| Formula | Space group | Functional | Other spins edge below the valence band top [eV] | Other spins edge above the conduction band bottom [eV] |
|---|---|---|---|---|
| C₁₂H₈Cu₃N₁₄O₆ | P1̄, no. 2 | r²SCAN+rVV10 | 0.32 | 1.33 |
| CsMgVBr₆ | C2, no. 5 | r²SCAN+U+rVV10 | 0.45 | 1.26 |
| LiPbNpCl₆ | P3̄1c, no. 163 | r²SCAN+U | 1.61 | 0.36 |
| K₂ThF₇ | C2/c, no. 15 | r2SCAN meta-GGA | 0.00 | 5.95 |
| K2UPuN4 | P2/m | r2SCAN meta-GGA | 0.70 | 0.11 |
| RbVCl5 | Imm2 | r²SCAN+U+rVV10 | 0.60 | 0.77 |
| WCl5 | C2/m | r²SCAN+U+rVV10 | 1.00 | 0.59 |
| Li₂YNpF₈ | I4̄, no. 82 | r²SCAN+U | 4.73 | 0.71 |